[PBEsol+D3(BJ)] CsRb2Ag3BiSb (space group R3m, No. 160) (remark: doubtful: it includes the strain energy of another functional's geometry): energy of mixing from CsRb2Ag3Bi2 and CsRb2Ag3Sb2 in the R-3m structure = 1.065 meV/atom